scandium(III) telluride in P-31c by r²SCAN and r²SCAN+rVV10 => low-frequency dielectric constant 22.9
Sc2O2Se in P-3m1 by DFT-PBEsol => low-frequency dielectric constant 19.3
gallium antimonide in P42/mnm by r²SCAN and r²SCAN+rVV10 (remark: has imaginary modes) => low-frequency dielectric constant 14.5 [experiment: GaSb (F-43m): static permittivity 15.7 (300 K)]
Mn(PF6)2 in P-1 by r²SCAN+U+rVV10 and HSE06 => low-frequency dielectric constant 4.5
ZnMnF6 (zinc manganese fluoride) in R-3 by r²SCAN+U and HSE06 => low-frequency dielectric constant 6.5
YAl3N4 (yttrium aluminum nitride) in Cm by DFT-r2SCAN => low-frequency dielectric constant 10.3
BaSm2NiO5 (barium samarium nickel oxide) in Immm by r²SCAN+U and HSE06 => low-frequency dielectric constant 26.2
Li2B4O7 in I41cd by r²SCAN0 => low-frequency dielectric constant 5.9 [experiment: static permittivity 9.5 (single crystal, for (110)-<001> SAW cut)]
InGaAlSb3 (indium gallium aluminum antimonide) in Cc by DFT-r2SCAN (remark: doubtful) => low-frequency dielectric constant 14.9
Ba3Sr4O7 (barium strontium oxide) in Immm, uniaxially strained by -1.2% along [001] by DFT-r2SCAN => low-frequency dielectric constant 37.9
MgCdO2 in I-42d by DFT-r2SCAN => low-frequency dielectric constant 7.7
Ba2HfO4 (barium hafnium oxide) in I4/mmm by DFT-r2SCAN => low-frequency dielectric constant 29.1
chalcopyrite magnesium germanium arsenide by DFT-r2SCAN => low-frequency dielectric constant 12.1
C4H4MnN8O2 in P21/c by r²SCAN+rVV10 and HSE06 => low-frequency dielectric constant 5.9
RbNdW2O8 (rubidium neodymium tungsten oxide) in C2/c by DFT-r2SCAN => low-frequency dielectric constant 11.7
Ga2TiF8 in C2/m by r²SCAN+U => low-frequency dielectric constant 13.0
Ba2TiS4 in Pnma by r²SCAN and r²SCAN+rVV10 => low-frequency dielectric constant 15.1
ScCuS2 in R-3m by DFT-PBEsol => low-frequency dielectric constant 13.6
CaTl2I4 (calcium thallium iodide) in C2/m, -3.6% strain along the [010] axis, no transverse cell relaxation by DFT-PBEsol => low-frequency dielectric constant 12.5
ordered In0.4Al0.6N in R3m, P = 10 GPa by DFT-r2SCAN => low-frequency dielectric constant 9.2
germanium diselenide in I-42d, +1.5% equibiaxial strain in (110) by DFT-r2SCAN => low-frequency dielectric constant 9.2
BaGeN2 in Cmce by DFT-r2SCAN => low-frequency dielectric constant 17.1
C16H14FeN6S4 in P-1 by r²SCAN+rVV10 and HSE06 => low-frequency dielectric constant 4.5
T-yttrium tantalate in I41/a by DFT-r2SCAN => low-frequency dielectric constant 19.1